First-principles data

Within DFT-r2SCAN, In4Au2Sc5 (Pbam) is found to have an energy above the convex hull of 0.0 meV/atom, a crystal binding energy relative to isolated atoms of 4.02 eV per atom, a total DOS at the Fermi energy of 0.55 per eV per atom, a γ_band of 14.2 mJ/(mol K²), a ρ_calc of 7.63 g/cm³ and a formation energy E_f calculated with spin–orbit coupling (SOC) of -0.714 eV per atom.

RuDyAsO (P4/nmm) was studied in PBEsol+DMFT, where its Sommerfeld coefficient γ equals 2.620 mJ/(mol K²).

Within DFT-r2SCAN, In2Cu4MnSc (P4/mmm) is found to have an energy above the convex hull of 70 meV/atom, a crystal binding energy relative to isolated atoms of 3.64 eV per atom, a total DOS at the Fermi energy of 0.32 per eV per atom, a γ_band of 6.00 mJ/(mol K²) and a ρ_calc of 7.83 g/cm³.

Cu2At3 (Imm2) was studied in r2SCAN+rVV10, where its energy above the convex hull equals 5 meV/atom, its total DOS at the Fermi energy equals 0.73 per eV per atom, its γ_band equals 8.65 mJ/(mol K²), its ρ_calc equals 7.73 g/cm³ and its formation energy E_f calculated with spin–orbit coupling (SOC) equals 0.025 eV per atom.

Fr2NaAu2 (C2/c) was studied in DFT-r2SCAN, where its energy above the convex hull equals 35 meV/atom, its total DOS at the Fermi energy equals 0.38 per eV per atom, its γ_band equals 4.45 mJ/(mol K²), its ρ_calc equals 7.25 g/cm³ and its formation energy E_f calculated with spin–orbit coupling (SOC) equals -0.228 eV per atom.

Within r2SCAN+rVV10, TaF5 (Pnma) is found to have a constant-volume heat capacity (Cv, 50 K) of 36.0 J/(mol K), a constant-volume heat capacity (Cv, 100 K) of 69.6 J/(mol K), a constant-volume heat capacity (Cv, 200 K) of 103.2 J/(mol K), a constant-volume heat capacity (Cv, 298 K) of 120.6 J/(mol K), a constant-volume heat capacity (Cv, 600 K) of 140.4 J/(mol K) and a constant-volume heat capacity (Cv, 1000 K) of 145.8 J/(mol K). When TaF5 (C2/m) is measured, the heat capacity is 130.46 J/(mol K) (298 K).

V2P5O16 (P2/c) was studied in DFT-r2SCAN, where its energy above the convex hull equals 0.0 meV/atom, its crystal binding energy relative to isolated atoms equals 5.53 eV per atom, its total DOS at the Fermi energy equals 0.18 per eV per atom, its γ_band equals 9.7 mJ/(mol K²) and its ρ_calc equals 2.67 g/cm³.

Within DFT-r2SCAN, Ag3Ba5 (P4/ncc) is found to have an energy above the convex hull of 16 meV/atom, a crystal binding energy relative to isolated atoms of 2.53 eV per atom, a total DOS at the Fermi energy of 0.70 per eV per atom, a γ_band of 13.12 mJ/(mol K²) and a ρ_calc of 5.07 g/cm³.

VRu2Ge (P4/mmm) was studied in DFT-r2SCAN, where its energy above the convex hull equals 77 meV/atom, its crystal binding energy relative to isolated atoms equals 5.63 eV per atom, its total DOS at the Fermi energy equals 0.36 per eV per atom, its γ_band equals 3.36 mJ/(mol K²) and its ρ_calc equals 10.07 g/cm³.

Within PET-OMAD-S (machine-learned potential), Cu3AsSe4 (P-43m) is found to have a frequency of the lowest Γ-point optical mode (negative values denote imaginary frequencies) of 55.53 cm⁻¹, a directionally averaged linear coefficient of thermal expansion (CTE) at room temperature of 8.840 ×10⁻⁶ K⁻¹, a Grüneisen coefficient at a temperature of 300 K of 0.987, an isobaric heat capacity Cp at room temperature of 192.16 J/(mol K) and a S at 298.15 K of 311.76 J/(mol K). In the lab, Cu3AsSe4 (I-42m) shows a standard entropy of 325 J/(mol K) (298 K, EMF).

NbNiIn (I4mm) was studied in DFT-r2SCAN, where its energy above the convex hull equals 116 meV/atom, its crystal binding energy relative to isolated atoms equals 4.61 eV per atom, its total DOS at the Fermi energy equals 0.80 per eV per atom, its γ_band equals 5.64 mJ/(mol K²) and its ρ_calc equals 9.08 g/cm³.

La3Au2Zn9 (Immm) was studied in DFT-r2SCAN, where its energy above the convex hull equals 48 meV/atom, its crystal binding energy relative to isolated atoms equals 2.72 eV per atom, its total DOS at the Fermi energy equals 0.56 per eV per atom, its γ_band equals 18.6 mJ/(mol K²), its ρ_calc equals 8.52 g/cm³ and its formation energy E_f calculated with spin–orbit coupling (SOC) equals -0.452 eV per atom.

Ag2Ti (P4/nmm) was studied in DFT-r2SCAN, where its energy above the convex hull equals 11 meV/atom, its crystal binding energy relative to isolated atoms equals 3.50 eV per atom, its total DOS at the Fermi energy equals 0.53 per eV per atom, its γ_band equals 3.75 mJ/(mol K²) and its ρ_calc equals 8.48 g/cm³.

Within DFT-r2SCAN, V5GaC2 (Immm) is found to have an energy above the convex hull of 48 meV/atom, a crystal binding energy relative to isolated atoms of 5.66 eV per atom, a total DOS at the Fermi energy of 0.39 per eV per atom, a γ_band of 7.28 mJ/(mol K²) and a ρ_calc of 6.39 g/cm³.

Pd2Pt4Cu (C2/m) was studied in DFT-r2SCAN, where its energy above the convex hull equals 37 meV/atom, its crystal binding energy relative to isolated atoms equals 5.03 eV per atom, its total DOS at the Fermi energy equals 1.26 per eV per atom, its γ_band equals 20.72 mJ/(mol K²), its ρ_calc equals 17.07 g/cm³ and its formation energy E_f calculated with spin–orbit coupling (SOC) equals -0.062 eV per atom.

Within DFT-r2SCAN, Au2Eu3 (R-3) is found to have an energy above the convex hull of 0.0 meV/atom, a crystal binding energy relative to isolated atoms of 3.42 eV per atom, a total DOS at the Fermi energy of 0.73 per eV per atom, a γ_band of 8.65 mJ/(mol K²), a ρ_calc of 9.50 g/cm³ and a formation energy E_f calculated with spin–orbit coupling (SOC) of -0.762 eV per atom.

V2W2S5Te3 (P3m1) (lattice parameters set to W2Mo2S5Te3 values) was studied in PBEsol+DMFT, where its Sommerfeld coefficient γ equals 48.43 mJ/(mol K²).

Within r2SCAN+rVV10, amorphous Si65N18C17 at 2.502 g/cm³ (remark: a learned potential made the glass) is found to have a phonon contribution to the entropy at room temperature of 1.72 k_B per atom and a zero-point energy per atom of 85.3 meV/atom.

Ga3Ag4Mg4 (C2/m) was studied in DFT-r2SCAN, where its energy above the convex hull equals 33 meV/atom, its crystal binding energy relative to isolated atoms equals 2.57 eV per atom, its total DOS at the Fermi energy equals 0.25 per eV per atom, its γ_band equals 6.6 mJ/(mol K²) and its ρ_calc equals 6.22 g/cm³.

hexagonal Laves phase Fe2Sc (P63/mmc) was studied in DFT-r2SCAN, where its energy above the convex hull equals 18 meV/atom, its crystal binding energy relative to isolated atoms equals 4.60 eV per atom, its total DOS at the Fermi energy equals 0.69 per eV per atom, its γ_band equals 4.89 mJ/(mol K²) and its ρ_calc equals 5.93 g/cm³.

Within PBEsol+DMFT, D022 NbPd3 (I4/mmm) is found to have a Sommerfeld coefficient γ of 5.480 mJ/(mol K²).

amorphous 66.7SiO2-16.7B2O3-16.7Li2O (mol%) was studied in r2SCAN+rVV10 (remark: a learned potential made the glass), where its phonon contribution to the entropy at room temperature equals 1.71 k_B per atom and its zero-point energy per atom equals 106 meV/atom.

Within DFT-r2SCAN, amorphous Zr65N35 (remark: a learned potential made the glass; some cells are partly ordered) is found to have a phonon contribution to the entropy at room temperature of 3.10 k_B per atom and a zero-point energy per atom of 49.5 meV/atom.

Within r2SCAN+rVV10, BiAu2SrSb (P21/m) is found to have an energy above the convex hull of 43 meV/atom, a crystal binding energy relative to isolated atoms of 3.54 eV per atom, a total DOS at the Fermi energy of 0.22 per eV per atom, a γ_band of 2.60 mJ/(mol K²), a ρ_calc of 10.24 g/cm³ and a formation energy E_f calculated with spin–orbit coupling (SOC) of -0.549 eV per atom.